Simulation summary

| Crystal | Symmetry | Case | Theory | Electronic specific-heat coefficient γ [mJ/(mol K²)] |
|---|---|---|---|---|
| Ni3Te2 | Cmcm | - | PBEsol+DMFT | 11.010 |
| C2 Ni1 Sc1 | Amm2, orthorhombic | - | PBEsol+DMFT | 3.792 |
| Co2 Ni1 Rh1 | Pmm2, orthorhombic | under biaxial strain of +0.75% in the (001) plane | PBEsol+DMFT | 60.72 |
| Cr2Fe3Co2 | Cm | - | PBEsol+DMFT | 102.48 |
| Cs1 Fe2 P2 | I4/mmm, tetragonal | - | PBEsol+DMFT | 11.445 |
| Rh2In2Sn | - | (10-10) film, about 8 Å thick (on the ordered crystal's own axes), with Al for the outermost In | PBEsol+DMFT | 7.370 |
| B4 Hf1 Ni4 Zr1 | Cmmm, orthorhombic | - | PBEsol+DMFT | 15.17 |
| Sc3CoRh2Pt6 | C2/m | -3.6% biaxial strain in the (001) plane, other dimensions held | PBEsol+DMFT | 40.08 |
| copper carbodiimide (CuCN2) | Cmcm, orthorhombic | - | PBEsol+DMFT | 3.044 |
| Co3 Si1(001) | Cmcm, orthorhombic | 3.6 Å thin film | PBEsol+DMFT | 56.24 |
| C1 N1 Nb1 Ta1 | P21/m, monoclinic | - | PBEsol+DMFT | 2.380 |
| Mg1 Ni1 Sn2 | Cmmm, orthorhombic | - | PBEsol+DMFT | 3.560 |
| NbIrNiZn | I-4m2 | - | PBEsol+DMFT | 3.436 |
| Al2 Co1 Ni1 | P4/mmm, tetragonal | - | PBEsol+DMFT | 5.800 |
| Fe1 Ir5 Ta2 | Amm2, orthorhombic | - | PBEsol+DMFT | 18.896 |
| Ti4Pt | R-3m | on the lattice of V4Pt | PBEsol+DMFT | 16.815 |
| HfZrVTe6 | Cm | - | PBEsol+DMFT | 55.431 |
| IrRhZnAl | F-43m | - | PBEsol+DMFT | 2.464 |
| HfRu3B | Pm-3m | - | PBEsol+DMFT | 5.745 |
| Cu1 Ni1 Sb2 Sr2 | P-6m2, hexagonal | under biaxial strain of -2.4% in the (0001) plane | PBEsol+DMFT | 7.038 |
| Co3 V1 | - | film, in (0001) orientation,, ~14 Å thick, outermost Co replaced by Fe | PBEsol+DMFT | 32.312 |
| Rh2 Sn1 Y1 | I4/mmm, tetragonal | - | PBEsol+DMFT | 3.768 |
| In3 Ni2 | P-3m1, trigonal | - | PBEsol+DMFT | 4.615 |
| Al1 Cu1 Rh2 | Fm-3m, cubic | - | PBEsol+DMFT | 8.760 |